{"formula": "Al₃In₃As₄Sb₂", "sg": "Cm", "xc": "r²SCAN", "average distance from In to its 4 nearest neighbors [Å]": 2.680}